formula; space group; method; electron mass (in the ab plane) [m_e]
Cl2FKV; P4/mmm; r²SCAN+U; 1.1